First-principles data

wurtzite BeO (#186) | PBEsol, Reuss's bound at 300 K, on the crystal relaxed again in that | K_0: 207 GPa [experimental value: bulk modulus 222.83 GPa (wurtzite, 298 K, isothermal, Hill average from single-crystal constants, ultrasonic pulse)]
rhombohedral KAcTe2 (#166) | r2SCAN+rVV10 | K_0: 27 GPa
orthorhombic BaLa2Sn2Se (#59) | r2SCAN+rVV10 | K_0: 53 GPa
La2AuAl6Si4 (R-3m) | r2SCAN meta-GGA | K_0: 85 GPa
monoclinic Sr3W2O9 (#15) | r2SCAN meta-GGA | K_0: 106 GPa
bromosodalite (Na4Al3Si3O12Br) | r2SCAN meta-GGA | K_0: 60 GPa
tetragonal Ti10Zn8InGa (#139) | PET-MAD-S 1.6 (machine-learned potential) | K_0: 104 GPa
monoclinic Ca5Al2Si3O14 (#15) | r2SCAN meta-GGA | K_0: 172 GPa
monoclinic Cu2Au8Al (#12) | r2SCAN meta-GGA | K_0: 150 GPa
orthorhombic LaYZr2O7 (#74) | r2SCAN meta-GGA | K_0: 173 GPa
tetragonal Nb8Os (#139) | PET-OMat-S (machine-learned potential) | K_0: 191 GPa
SrCaPdPt (Amm2) | r2SCAN meta-GGA | K_0: 53 GPa
cubic FeGe2 (#225) | r2SCAN meta-GGA | K_0: 82 GPa
orthorhombic CoTaNbSb3 (#24) | PET-OMat-S (machine-learned potential) | K_0: 122 GPa
La9Sb5O5 (P4/n) | r2SCAN+rVV10 | K_0: 74 GPa
Li6ZnO4 (P42/nmc) | r2SCAN meta-GGA | K_0: 95 GPa
trigonal Co2PtTe6 (#162) | r2SCAN+rVV10 | K_0: 56 GPa
monoclinic Tb2Cr2C3 (#12) | r2SCAN meta-GGA | K_0: 155 GPa
La4Cu4O9 (Pmm2) | r2SCAN+U | K_0: 107 GPa
tetragonal CaY2Ru (#123) | DFT (PBEsol) | K_0: 49 GPa
cubic CaLaPt4 (#216) | r2SCAN meta-GGA | K_0: 152 GPa
rhombohedral MnCrTe3 (#148) | r2SCAN+rVV10 | K_0: 57 GPa
rhombohedral Y4Ru2Pd (#166) | r2SCAN meta-GGA | K_0: 90 GPa
K2CuBr3 (Pnma) | r2SCAN+rVV10 | K_0: 21 GPa